First-principles data

NaBa₄CuO₄(CO₃)₂ (I4̄2m, no. 121)
functional: DFT (r2SCAN)
electron density-of-states effective mass: 2.9 m₀
effective density of states at the conduction band edge at 300 K: 1.3e+20 per cm³
energy separation to the next conduction band: 3.21 eV
m_h*: 2.3 m₀
valence band DOS mass: 4.1 m₀
hole effective density of states (Nv) at 300 K: 2.1e+20 per cm³

InBS₂ (R3̄m, no. 166)
functional: DFT (r2SCAN)
electron density-of-states effective mass: 2.2 m₀
effective density of states at the conduction band edge at 300 K: 8.3e+19 per cm³
energy separation to the next conduction band: 0.10 eV
m_h*: 1.1 m₀
valence band DOS mass: 4.2 m₀
hole effective density of states (Nv) at 300 K: 2.2e+20 per cm³

K₄Er₃TmTe₈ (R3̄m, no. 166)
functional: r2SCAN+rVV10
electron density-of-states effective mass: 1.3 m₀
effective density of states at the conduction band edge at 300 K: 3.5e+19 per cm³
energy separation to the next conduction band: 0.00 eV
m_h*: 0.50 m₀
valence band DOS mass: 1.0 m₀
hole effective density of states (Nv) at 300 K: 2.5e+19 per cm³

Ba₆PdSe₅ (C2/m, no. 12)
functional: r2SCAN+rVV10
electron density-of-states effective mass: 3.5 m₀
effective density of states at the conduction band edge at 300 K: 1.6e+20 per cm³
energy separation to the next conduction band: 0.18 eV
m_h*: 2.4 m₀
valence band DOS mass: 5.1 m₀
hole effective density of states (Nv) at 300 K: 2.9e+20 per cm³

Ag(BF₄)₃ (R3c, no. 161)
functional: DFT (r2SCAN)
electron density-of-states effective mass: 9.4 m₀
effective density of states at the conduction band edge at 300 K: 7.2e+20 per cm³
energy difference from the first conduction band to the next with the same spin: 0.00 eV
m_h*: 35 m₀
valence band DOS mass: 19 m₀
hole effective density of states (Nv) at 300 K: 2e+21 per cm³

HfTiON₂ (I4mm, no. 107)
functional: DFT (r2SCAN)
electron density-of-states effective mass: 1.4 m₀
effective density of states at the conduction band edge at 300 K: 3.9e+19 per cm³
energy separation to the next conduction band: 2.17 eV
m_h*: 0.63 m₀
valence band DOS mass: 4.0 m₀
hole effective density of states (Nv) at 300 K: 2e+20 per cm³

Si(SeO₃)₂ (P2₁/c, no. 14)
functional: DFT (r2SCAN)
electron density-of-states effective mass: 5.8 m₀
effective density of states at the conduction band edge at 300 K: 3.5e+20 per cm³
energy separation to the next conduction band: 0.00 eV
m_h*: 5.3 m₀
valence band DOS mass: 8.7 m₀
hole effective density of states (Nv) at 300 K: 6.5e+20 per cm³

Ba₂LaNbO₆ (Pn3̄, no. 201)
functional: DFT (r2SCAN)
electron density-of-states effective mass: 1.6 m₀
effective density of states at the conduction band edge at 300 K: 4.9e+19 per cm³
energy separation to the next conduction band: 0.00 eV
m_h*: 4.1 m₀
valence band DOS mass: 9.9 m₀
hole effective density of states (Nv) at 300 K: 7.8e+20 per cm³

InTiTaO6 (P-31c)
functional: DFT (r2SCAN)
electron density-of-states effective mass: 1.7 m₀
effective density of states at the conduction band edge at 300 K: 5.6e+19 per cm³
energy separation to the next conduction band: 0.37 eV
m_h*: 2.0 m₀
valence band DOS mass: 7.9 m₀
hole effective density of states (Nv) at 300 K: 5.6e+20 per cm³

BaV₁₂S₁₆ (Cm, no. 8)
functional: DFT (r2SCAN)
electron density-of-states effective mass: 6.5 m₀
effective density of states at the conduction band edge at 300 K: 4.1e+20 per cm³
energy difference from the first conduction band to the next with the same spin: 0.06 eV
opposite-spin CB edge relative to the overall CB minimum: 0.04 eV
m_h*: 5.0 m₀
valence band DOS mass: 3.8 m₀

Tl₂Cu₂Zr₃S₈ (C2/m, no. 12)
functional: DFT (r2SCAN)
electron density-of-states effective mass: 1.3 m₀
effective density of states at the conduction band edge at 300 K: 3.6e+19 per cm³
energy separation to the next conduction band: 0.03 eV
m_h*: 0.76 m₀
valence band DOS mass: 2.0 m₀
hole effective density of states (Nv) at 300 K: 6.9e+19 per cm³

NaCa₂InF₈ (Pmmm, no. 47)
functional: DFT (r2SCAN)
electron density-of-states effective mass: 0.76 m₀
effective density of states at the conduction band edge at 300 K: 1.7e+19 per cm³
energy separation to the next conduction band: 3.42 eV
m_h*: 2.9 m₀
valence band DOS mass: 14 m₀
hole effective density of states (Nv) at 300 K: 1.3e+21 per cm³